When Rh2InSn [P4/mmm] is calculated with DFT-r2SCAN, the resistivity–mean free path product along the worst axis is 15.2 ×10⁻¹⁶ Ω m². When GdIRh [P-3m1] is calculated with r2SCAN+rVV10, the cell volume per atom is 29 Å3/atom. When cubic pyrochlore bismuth pyrotitanate is calculated with DFT-HSE06, the electronic dielectric constant is 6.63, the lowest optical phonon frequency ω_opt(Γ) is -133 cm-1 and the maximum zone-center phonon frequency with LO-TO splitting is 757 cm-1. When MgAg3Au4 [I4/mmm] is calculated with DFT-r2SCAN (remark: metallic, and in good metals electrons carry most of the heat), the B/G ratio is 3.98, the longitudinal acoustic velocity is 3.43 km s⁻¹, the sound velocity vT (shear mode) is 1.49 km s⁻¹, the Debye sound velocity vD is 1.68 km s⁻¹, the characteristic Debye temperature Θ is 194 K and the minimum lattice thermal conductivity κ_min is 0.53 W/mK. We ran r2SCAN+rVV10 on SrNiRuGe2 [I-4m2] (-1.5% biaxial strain in the (001) plane) and found that its calculated band gap is 0.0 eV. We ran DFT-r2SCAN on HfPd2 [Cmcm] and found that its density of states at the Fermi energy including spin-orbit interaction is 0.40 per eV per atom. When copper sesquioxide (Cu2O3) [Cmmm] is calculated with DFT-r2SCAN, the phonon band center is 362 cm-1, the Debye temperature from the first moment of the phonon density of states is 695 K, the largest phonon band gap is 0 cm-1, the ZPVE is 67.4 meV per atom and the gravimetric heat capacity at constant volume (298 K) is 0.542 J/(g K). We ran DFT-PBEsol on Al2C2TaZr3 [P-3m1] and found that its crystal density is 6.807 g/cm3, its average distance from each atom to its closest neighbor is 2.424 Å, its lattice constant a is 3.238 Å, its c lattice constant is 28.62 Å and its ⟨dNN⟩ (Ta site, 3-fold coordination) is 2.202 Å.